Computed values

formula  space group  functional  layer thickness between outermost nuclei [Å]  layer spacing in the crystal [Å]  shortest contact between layers [Å]
monoclinic Na(H3PO4)(HSO4)  P21  r2SCAN+rVV10  9.28  8.43  1.58